First-principles data

## HISi (P2₁/m), temperature: 300, carriers: holes, doping: 19
r2SCAN results
mobility of holes at 300 K by AMSET along the second-best axis: 8 cm²/(V s)
share of polar phonons in the pure crystal's scattering of holes at 300 K: 93 %
mobility with 10¹⁹ holes per cm³ at 300 K by AMSET: 24 cm²/(V s)
conductivity with 10¹⁹ holes per cm³ at 300 K by AMSET: 38 S/cm
holes' deformation potential: 2.2 eV
electronic permittivity, as AMSET was given it: 4.1

## AsCs₂O₃Tl (R3m), temperature: 300, carriers: holes, doping: 19
r2SCAN results
mobility of holes at 300 K by AMSET along the second-best axis: 17 cm²/(V s)
share of polar phonons in the pure crystal's scattering of holes at 300 K: 99 %
rate at which polar phonons scatter holes in the pure crystal at 300 K: 190.2 per ps
mobility with 10¹⁹ holes per cm³ at 300 K by AMSET: 37 cm²/(V s)
conductivity with 10¹⁹ holes per cm³ at 300 K by AMSET: 59 S/cm
peak figure of merit with holes at 300 K for an assumed lattice: 0.08

## HTeY (P-6m2), temperature: 300, carriers: holes, doping: 19
r2SCAN results
mobility of holes at 300 K by AMSET along the second-best axis: 485 cm²/(V s)
share of polar phonons in the pure crystal's scattering of holes at 300 K: 99 %
rate at which polar phonons scatter holes in the pure crystal at 300 K: 20.8 per ps
mobility with 10¹⁹ holes per cm³ at 300 K by AMSET: 253 cm²/(V s)
conductivity with 10¹⁹ holes per cm³ at 300 K by AMSET: 406 S/cm
peak figure of merit with holes at 300 K for an assumed lattice: 0.22